Calculated properties

Task: estimate the DFT (PBEsol) result for Ag3In2Ni3 (Pm).
Answer: unit cell volume 120.1 Å³, number of atoms in the cell 8 and volume per atom 15.02 Å³

Task: estimate the r2SCAN meta-GGA result for Pd7InSb2As2 (C2/m).
Answer: cell volume (Z = 2) 464.8 Å³ and volume per atom 19.36 Å³

Task: estimate the r2SCAN meta-GGA result for La2Pt6Ga (C2/m).
Answer: unit-cell volume 344.9 Å³, number of atoms in the cell 18 and volume per atom 19.16 Å³

Q: What does r2SCAN meta-GGA give for Ag6AuGe (Amm2)?
A: The volume of the unit cell is 277.1 Å³, the number of atoms in the cell is 16 and the volume per atom is 17.32 Å³.

Task: estimate the r2SCAN meta-GGA result for Cs11Sb3O13 (P1).
Answer: cell volume V 756.0 Å³ and number of formula units Z 1

Q: What does r²SCAN+U give for Ca3Fe2O12W2 (R3m)?
A: The cell volume V (hexagonal axes, Z = 3) is 702.2 Å³.

Q: What does MACE-MPA-0 (machine-learned potential) give for Os (P63/mmc)?
A: The unit-cell volume (2 atoms) is 28.48 Å³.

Task: estimate the r2SCAN meta-GGA result for LiUFe4Sb4 (Cmmm).
Answer: volume of the conventional unit cell 403.0 Å³ and number of atoms in the cell 20

Q: What does r2SCAN meta-GGA give for Ba2O6TeTl (C2/m)?
A: The unit cell volume (20 atoms) is 315.0 Å³ and the volume per atom is 15.75 Å³.

Task: estimate the PET-OMAD-S (machine-learned potential) result for MgS2Zn (Pmn2_1).
Answer: unit-cell volume 166.6 Å³ and number of formula units Z 2

Q: What does DFT-LDA give for hexagonal close-packed Ba?
A: The cell volume (2 atoms) is 106.1 Å³.

Q: What does r2SCAN meta-GGA give for lautite (AsCuS)?
A: The volume of the unit cell is 231.3 Å³ and the number of formula units Z is 4.

Task: estimate the r²SCAN+rVV10 result for Hf6Pt7S28Sn (R-3).
Answer: volume of the unit cell (hexagonal axes, Z = 3) 2678 Å³

Task: estimate the r²SCAN+rVV10 result for C15 NbCo2 (Fd-3m).
Answer: unit cell volume 308.6 Å³ and number of atoms in the cell 24

Q: What does rev-vdW-DF2 give for TaTe4W (P-6m2)?
A: The cell volume (Z = 1) is 157.1 Å³ and the volume per atom is 26.19 Å³.

Task: estimate the r²SCAN+rVV10 result for PbMo3S6 (P-6m2).
Answer: volume of the unit cell 196.3 Å³ and number of atoms in the cell 10

Q: What does r2SCAN meta-GGA give for Al2FeZr6 (P-62m)?
A: The volume of the unit cell (Z = 1) is 181.1 Å³.

Task: estimate the MACE-MPA-0+D3(BJ) (machine-learned potential) result for Cd4S3Te (P-43m).
Answer: conventional cell volume 219.9 Å³, number of formula units Z 1 and volume per atom 27.49 Å³

Q: What does PET-MAD-S 1.6 (machine-learned potential) give for CdHgSSe (P3m1)?
A: The unit cell volume is 110.0 Å³ and the number of atoms in the cell is 4.

Q: What does rVV10 give for WTe2 (Pmn21)?
A: The cell volume (12 atoms) is 324.5 Å³.

Task: estimate the DFT (PBEsol) result for AuCuGa4 (Pmn2_1).
Answer: cell volume 196.2 Å³ and number of formula units Z 2

Task: estimate the SOGGA result for La2Fe3ZnSb4 (P-4m2).
Answer: conventional cell volume (10 atoms) 201.5 Å³ and volume per atom 20.15 Å³

Task: estimate the r2SCAN meta-GGA result for Sr4CuO5 (Pmmn).
Answer: volume of the conventional unit cell (80 atoms) 1249 Å³

Task: estimate the DFT (PBE) result for orthorhombic NiSi (Pnma).
Answer: cell volume (Z = 4) 98.13 Å³ and volume per atom 12.27 Å³